DFT results

* Mg2ZrPt4Ge (P4/mmm): PBEsol unit cell volume 128.2 Å³, number of atoms in the cell 8
* EuMnAlIn2 (No. 123): PBEsol volume of the conventional unit cell (Z = 1) 113.1 Å³
* KLaTi2O6 (No. 25): optB88-vdW cell volume V (10 atoms) 121.0 Å³
* InBi (Fm-3m): CHGNet 0.3.0 (machine-learned potential) cell volume V (Z = 4) 262.9 Å³, volume per atom 32.86 Å³
* TiNb5Ir2 (No. 115): r2SCAN unit cell volume (8 atoms) 134.4 Å³, volume per atom 16.79 Å³
* CaBr2O4 (No. 70): r2SCAN unit-cell volume 872.5 Å³, number of atoms in the cell 56
* Fe3Co3Pt2 (Pmmm): MACE-MPA-0 (machine-learned potential) conventional cell volume (8 atoms) 102.0 Å³
* Sr2Se3 (P-1): PET-MAD-S 1.6 (machine-learned potential) unit-cell volume 150.8 Å³, number of formula units Z 1
* TiCrC2 (No. 11): r2SCAN unit cell volume 75.28 Å³, number of formula units Z 2
* Mg2HgSTe2 (No. 44): MACE-MPA-0 (machine-learned potential) unit cell volume 381.3 Å³, number of atoms in the cell 12, volume per atom 31.78 Å³
* Cr2SiP4 (Pnma): PBE cell volume V (Z = 4) 372.4 Å³, volume per atom 13.30 Å³
* Ga2InAs3 (No. 36): SevenNet-l3i5 (machine-learned potential) conventional cell volume 617.9 Å³, number of atoms in the cell 24, volume per atom 25.75 Å³
* KSnSe2S (P-1): PET-OMat-S (machine-learned potential) (remark: doubtful: it relaxed to a cell whose proportions differ from the given one's by over 8%) unit cell volume (Z = 2) 326.8 Å³
* Ga4SbP3 (No. 215): PBE+D3 unit cell volume 181.7 Å³, number of formula units Z 1
* hexagonal lithium manganese borate: PBE+U cell volume V (Z = 3) 188.1 Å³
* Fe3GaSe2 (No. 194): r2SCAN cell volume V (12 atoms) 222.2 Å³
* VNIBr3 (No. 2): LDA volume of the conventional unit cell 319.7 Å³, number of formula units Z 2
* InSe (Pnnm): rev-vdW-DF2 cell volume V (8 atoms) 211.6 Å³, volume per atom 26.45 Å³
* wolframite indium niobate: r2SCAN conventional cell volume 145.1 Å³, number of atoms in the cell 12, volume per atom 12.09 Å³
* LiHCO3·H2O (No. 1): r²SCAN+rVV10 unit cell volume 73.44 Å³, number of atoms in the cell 9
* SrPb3Se4 (No. 221): PBE cell volume V 242.3 Å³, number of formula units Z 1
* CrTiTaC3 (No. 44): PBEsol cell volume 118.1 Å³, number of atoms in the cell 12, volume per atom 9.846 Å³
* PbHgS2 (No. 166): rSCAN cell volume V (hexagonal axes, Z = 3) 284.3 Å³
* Na2CuBr4 (No. 65): PBEsol unit-cell volume (14 atoms) 383.1 Å³
* Y3LuZn2In2 (P-4m2): PBEsol volume of the unit cell 187.3 Å³, number of atoms in the cell 8, volume per atom 23.41 Å³
* YGa2 (No. 191): PBE unit cell volume (3 atoms) 63.47 Å³
* NaLi2Fe3O6 (No. 12): HSE06 unit cell volume 232.0 Å³, number of formula units Z 2
* LiAlO2 (P4/nmm): r2SCAN cell volume 81.68 Å³, number of formula units Z 2, volume per atom 10.21 Å³
* BaSrZr2O6 (No. 225): PBEsol unit cell volume 575.4 Å³, number of atoms in the cell 40
* scheelite-type potassium pertechnetate: r2SCAN unit cell volume (Z = 4) 403.4 Å³
* HfSiO4 (hafnium silicate) (No. 65): PBEsol volume of the conventional unit cell (Z = 2) 121.2 Å³
* MgCd3Ta4Cu16 (No. 215): PBEsol cell volume 323.3 Å³, number of atoms in the cell 24